orthorhombic YTiAu6 [Pmm2] was studied in r2SCAN (remark: metallic, and in good metals electrons carry most of the heat), where its bulk over shear modulus equals 3.36, its longitudinal sound speed equals 3.51 km/s, its transverse sound speed equals 1.62 km/s, its mean sound speed equals 1.83 km/s, its Debye temperature equals 206 K and its minimum lattice thermal conductivity equals 0.54 W/(m K). rhombohedral Mg2SeS [R-3m] (temperature: 300 K) was studied in r2SCAN, where its lattice thermal conductivity (a) equals 5.6 W/(m K), its lattice thermal conductivity (b) equals 5.6 W/(m K) and its lattice thermal conductivity (c) equals 5.5 W/(m K). Within r2SCAN, Mn7Pd9 [I4/mmm] (at 300 K) is found to have a median free path (heat carriers) of 19 nm, a median speed (heat carriers) of 2.6 km/s and a median lifetime (heat carriers) of 6.5 ps. the rhombohedral GeTe(11-20)/tetragonal CuAlS2(110) interface was studied in r2SCAN+rVV10, where its work of separation equals 0.43 J/m², its shortest distance across equals 2.48 Å and its interface dipole equals -0.63 eV. Within HSE06, a vacancy on the F sublattice in rhombohedral ZnPdF6 [R-3] is found to have a transition level above valence band (+1/0) of 1.15 eV and a transition level below conduction band (+1/0) of 2.71 eV. cubic Os3Sn7 [Im-3m] was studied in r2SCAN, where its mean Bader charge (Os) equals -1.10 e and its mean Bader charge (Sn) equals 0.47 e. Within r2SCAN, rhombohedral Ni2RuAl4 [R3m] is found to have a density of states within about 0.2 eV of the Fermi level of 0.649 states/eV per atom. monoclinic KAgZrSeS2 [P21/m] was studied in r2SCAN, where its vibrational free energy (50 K) equals 29 meV/atom, its vibrational free energy (100 K) equals 24 meV/atom, its vibrational free energy (200 K) equals 2 meV/atom, its vibrational free energy (298 K) equals -30 meV/atom, its vibrational free energy (600 K) equals -173 meV/atom and its vibrational free energy (1000 K) equals -422 meV/atom. Within HSE06, cubic mercury pyroantimonate (Hg2Sb2O7) [Fd-3m] is found to have a calculated band gap of 1.48 eV. orthorhombic BaCaMgSb2 [Cmc21] was studied in r2SCAN+rVV10 shifted to the HSE06 gap, where its refractive index at long wavelengths equals 3.04, its electronic permittivity equals 9.23, its refractive index at 589 nm equals 4.08, its birefringence at long wavelengths equals 0.089, its birefringence at 589 nm equals 0.549 and its onset of direct absorption at 1 per μm equals 1.59 eV. monoclinic Li3Mg2PuO6 [C2/m] was studied in r2SCAN+U, where its sizes of spin moments (with spin-orbit coupling, Pu) equals 2.56 μB. Pd3Au2Zn [Cmmm] was studied in r2SCAN, where its colour CIELAB (L*) equals 82, its colour CIELAB (a*) equals 1, its colour CIELAB (b*) equals 6 and its colour CIELAB (C*) equals 6. PdAuBi [Cmcm] was studied in r2SCAN, where its unscreened plasma energy of free electrons equals 4.85 eV, its least unscreened plasma energy over polarisations equals 4.60 eV, its lowest plasmon equals 10.79 eV, its plasmonic quality −ε1/ε2 at 633 nm equals 0.27, its sunlight absorbed by an opaque piece equals 34 % and its daylight through a 10 nm film equals 16 %. LaPt3Ge2 [P63/mmc] was studied in r2SCAN, where its unscreened plasma energy of free electrons equals 5.16 eV, its least unscreened plasma energy over polarisations equals 3.07 eV, its lowest plasmon equals 13.64 eV, its plasmonic quality −ε1/ε2 at 633 nm equals 0.14, its sunlight absorbed by an opaque piece equals 41 % and its daylight through a 10 nm film equals 35 %. Within r2SCAN+rVV10, the (101) surface of Zn2AsI [I-42d] is found to have a surface energy of 0.42 J/m². Within r2SCAN+U, SrGa3Cr9O19 [P63/mmc] is found to have a largest atomic moment of 2.42 μB, a magnetisation of 0.00 T and a lead of parallel spins over the best other order of -29 meV per magnetic atom. Mg5Pd3 [P-62m] was studied in r2SCAN, where its states at the Fermi level per eV per atom of its element (Pd 4d) equals 0.13. rhombohedral Y2Rh3Cu [R-3m] was studied in r2SCAN (remark: metallic, and in good metals electrons carry most of the heat), where its electronic thermal conductivity by Wiedemann Franz at 300 K equals 25 W/(m K), its bulk over shear modulus equals 2.99, its longitudinal sound speed equals 4.92 km/s, its transverse sound speed equals 2.37 km/s, its mean sound speed equals 2.66 km/s, its Debye temperature equals 307 K and its minimum lattice thermal conductivity equals 0.81 W/(m K). Within r2SCAN, B-type lutetium sesquioxide is found to have a mean phonon frequency (Lu) of 139 cm-1 and a mean phonon frequency (O) of 420 cm-1. tetragonal La2AsPO8 [I-4] was studied in HSE06+BSE (remark: doubtful), where its binding energy of the lowest direct exciton equals 1.038 eV, its energy of the lowest bright exciton equals 5.578 eV and its refractive index at 589 nm with excitons equals 1.931. monoclinic K5SnAs3 [P21/c] was studied in r2SCAN+rVV10, where its electron mass (along b) equals 0.19 m_e, its electron mass (at 16° from [10−1]) equals 0.20 m_e and its electron mass (at 23° from [101]) equals 0.24 m_e. trigonal Nb3Br7Cl [P3m1] was studied in r2SCAN+rVV10, where its net moment equals 0.00 μB per atom. Within r2SCAN+U, Mg30ZnFeO32 [P4/mmm] (at 300 K) is found to have a lattice thermal conductivity (a) of 25 W/(m K), a lattice thermal conductivity (b) of 25 W/(m K) and a lattice thermal conductivity (c) of 27 W/(m K). Within r2SCAN+rVV10 with HSE06 band edges, a Te self-interstitial in orthorhombic SrCa3Te4 [Cmmm] is found to have a unpaired electrons (charge +1) of 1 and a unpaired electrons (charge 0) of 0.00. Within r2SCAN, monoclinic LiTlP2O7 [P21] is found to have a field gradient Vzz (Li) of 0.136 ×10²¹ V/m², a field gradient's asymmetry (Li) of 0.75, a quadrupole coupling size (Li) of 0.131 MHz, a highest NQR line (Li) of 0.072 MHz, a field gradient Vzz (Tl) of 7.41 ×10²¹ V/m² and a field gradient's asymmetry (Tl) of 0.86. monoclinic Li4ZnMnO6 [C2] was studied in r2SCAN+U, where its energy above hull equals 96 meV/atom and its density equals 3.97 g/cm³. Sr2GdTaO6 [P21/c] was studied in r2SCAN, where its sizes of spin moments (with spin-orbit coupling, Gd) equals 6.81 μB and its net spin moment (with spin-orbit coupling) equals 6.97 μB per formula unit. Within r2SCAN+rVV10, monoclinic TlAgHgBr4 [P21/m] is found to have an energy of formation of -0.59 eV per atom. Within r2SCAN, trigonal K3AcU2O9 [P-3m1] is found to have a hole mass (in the ab plane) of 1.1 m_e and a hole mass (along c) of 0.97 m_e. tetragonal Zr2CN [P4/mmm] was studied in r2SCAN, where its plasma energy (a) equals 6.0 eV and its plasma energy (c) equals 6.4 eV. Within r2SCAN, orthorhombic La3BiO4Cl4 [Amm2] is found to have a nearest neighbours (Bi–O) of 2.24 Å, a nearest neighbours (La–O) of 2.38 Å and a nearest neighbours (La–Cl) of 3.11 Å. hexagonal Ba2SrCl6 [P-62m] (strained +4.5% in shear between [1-100] and [0001]) was studied in r2SCAN, where its lowest optical phonon at the zone centre (negative if imaginary) equals 54.11 cm⁻¹, its mean electronic relative permittivity equals 3.100 and its long-wavelength refractive index (mean over directions) equals 1.761.